Calculated properties

compound  functional  formation energy [eV/atom]
winstanleyite (TiTe₃O₈)  HSE06  -1.5